First-principles data

With hybrid DFT (HSE06), we obtain for IrFe3Sc2 (space group R-3m) (remark: doubtful) a unit cell volume (hexagonal axes) of 284.8 Å³, a number of formula units Z of 3 and a volume per atom of 15.82 Å³.
Calculations on CaZn2PBi (space group Pmmm) with DFT-PBEsol yield a unit-cell volume of 113.9 Å³ and a number of formula units Z of 1.
Calculations on Ga3PtBa2 (space group Pmm2) with DFT (r2SCAN) yield a unit-cell volume (Z = 1) of 166.0 Å³ and a volume per atom of 27.67 Å³.
Calculations on CsLaFeTaO6 (space group F-43m) with DFT-PBEsol yield a conventional cell volume of 520.5 Å³ and a number of atoms in the cell of 40.
Calculations on CaLi2PH (space group Cmcm) with DFT (r2SCAN) yield a volume of the conventional unit cell of 297.4 Å³, a number of atoms in the cell of 20 and a volume per atom of 14.87 Å³.
Calculations on CaCuTe2 (space group P4/mmm) with DFT (r2SCAN) yield a unit cell volume (4 atoms) of 109.6 Å³.
With DFT-PBEsol, we obtain for HgCd4Te5 (space group I-4) a cell volume V of 679.6 Å³, a number of atoms in the cell of 20 and a volume per atom of 33.98 Å³.
Calculations on RbK4At5 (space group Immm) with r2SCAN+rVV10 yield a conventional cell volume of 949.2 Å³ and a number of atoms in the cell of 20.
With MACE-MPA-0 (machine-learned potential), we obtain for half-Heusler ZnNiSb a unit cell volume of 212.9 Å³ and a number of atoms in the cell of 12.
With PBE+D3, we obtain for W2LuKO8 (space group C2/c) a conventional cell volume (48 atoms) of 624.5 Å³.
With DFT (r2SCAN), we obtain for ZnHg2MgO4 (space group Cm) a cell volume (16 atoms) of 229.2 Å³.
Calculations on anti-PbCl2-type Cs2Se with DFT (r2SCAN) yield a volume of the unit cell of 537.8 Å³ and a number of atoms in the cell of 12.